Simulation summary

tetragonal BeOsSi (space group I4mm, no. 107) by SevenNet-l3i5+D3(BJ) (machine-learned potential) -> conventional cell volume 66.43 Å³, number of formula units Z 2, volume per atom 11.07 Å³
orthorhombic Ag2BaGeS4 (space group I222, no. 23) by DFT-r2SCAN -> conventional cell volume 382.9 Å³, number of atoms in the cell 16, volume per atom 23.93 Å³
VMoPd (space group P4/nmm) by DFT-PBEsol -> unit cell volume 85.89 Å³, number of atoms in the cell 6, volume per atom 14.31 Å³
Be3ZnTeS3 (space group R3m) by B1WC -> unit-cell volume (hexagonal axes) 412.7 Å³, number of atoms in the cell 24
TaW2 (space group P63/mmc) by r2SCAN+SOC -> unit cell volume 207.6 Å³, number of formula units Z 4
monoclinic Al4As3CdSbSe (space group Pm, no. 6) by DFT-r2SCAN -> volume of the unit cell 502.8 Å³, number of formula units Z 2
rhombohedral Cr3Na2NiO8 (space group R-3m, no. 166) by PBE+U -> volume of the unit cell (hexagonal axes, 42 atoms) 483.0 Å³
fluorite-type O2Si by DFT-PBE -> volume of the unit cell (12 atoms) 96.87 Å³
Zr3Se5Te (space group P3m1) by r2SCAN+D3(BJ) (remark: doubtful) -> unit cell volume (9 atoms) 237.4 Å³, volume per atom 26.38 Å³
tetragonal B2HfNi2 (space group I4/mmm, no. 139) by DFT-r2SCAN -> volume of the unit cell 101.0 Å³, number of formula units Z 2
cubic F6NiNp (space group Fm-3m, no. 225) by r2SCAN+U -> unit cell volume (Z = 4) 578.2 Å³
cubic AlMgPtRu (space group F-43m, no. 216) by DFT-PBEsol -> unit cell volume 224.2 Å³, number of formula units Z 4
CsAgPH (space group Pnma) by DFT-r2SCAN -> cell volume V (16 atoms) 439.0 Å³
cubic FeRu3 (space group Pm-3m, no. 221) by DFT-PBEsol -> unit-cell volume 50.67 Å³, number of atoms in the cell 4
cubic CoErSb (space group F-43m, no. 216) by DFT-r2SCAN -> cell volume V (12 atoms) 252.4 Å³, volume per atom 21.03 Å³
SnSi2O6 (space group C2) by PET-OMat-S (machine-learned potential) -> volume of the conventional unit cell 268.0 Å³, number of formula units Z 2, volume per atom 14.89 Å³
HgMg3S2Se2 (space group Pmm2) by DFT-r2SCAN -> unit cell volume (8 atoms) 201.7 Å³
orthorhombic TaW (space group Cmme, no. 67) by MACE-MPA-0 (machine-learned potential) -> conventional cell volume (Z = 4) 137.0 Å³
Cu2CdGeTe2S2 (space group Fmm2) by r2SCAN+rVV10 -> unit cell volume (Z = 4) 754.9 Å³
tetragonal B16KNa3P20 (space group P-4m2, no. 115) by DFT-r2SCAN -> unit cell volume 551.6 Å³, number of formula units Z 1, volume per atom 13.79 Å³
hexagonal Mn2SeTe (space group P-6m2, no. 187) by DFT-PBE (remark: not the ground state) -> unit cell volume 84.60 Å³, number of formula units Z 1
monoclinic AuHf4Pt3 (space group Pm, no. 6) by DFT-PBEsol -> unit cell volume (Z = 1) 148.9 Å³
rhombohedral Ge5S7Sn2 (space group R-3m, no. 166) by PET-OMAD-S (machine-learned potential) -> volume of the unit cell (hexagonal axes, Z = 3) 850.3 Å³
monoclinic CdMg2Se4Zn (space group Cm, no. 8) by PET-OMAD-S+D3(BJ) (machine-learned potential) -> cell volume V (16 atoms) 397.1 Å³
hexagonal ordered Hf0.5Zr0.5N (space group P-6m2, no. 187) by PET-OMAD-S (machine-learned potential) -> unit cell volume 46.13 Å³, number of atoms in the cell 4
BaNiC2O6 (space group R-3m) by DFT-PBEsol (remark: not the ground state) -> unit cell volume (hexagonal axes) 353.6 Å³, number of formula units Z 3, volume per atom 11.79 Å³
tetragonal C2HfTa (space group P4/mmm, no. 123) by DFT-PBE -> volume of the unit cell (4 atoms) 46.52 Å³, volume per atom 11.63 Å³
orthorhombic O4PY (space group Cmcm, no. 63) by DFT-r2SCAN -> unit cell volume 320.6 Å³, number of atoms in the cell 24, volume per atom 13.36 Å³
orthorhombic LiO4Re (space group Fdd2, no. 43) by r2SCAN+U -> unit cell volume (48 atoms) 983.0 Å³
rhombohedral O7P2RbSc (space group R3m, no. 160) by DFT-PBEsol -> cell volume V (hexagonal axes, 33 atoms) 497.0 Å³
monoclinic Hg3SSe2TeZn (space group Cm, no. 8) by DFT-r2SCAN -> unit cell volume 451.2 Å³, number of atoms in the cell 16
triclinic CCo9F9Mg3NO39Si16 (space group P1, no. 1) by r2SCAN+U+rVV10 -> unit cell volume 1079 Å³, number of formula units Z 1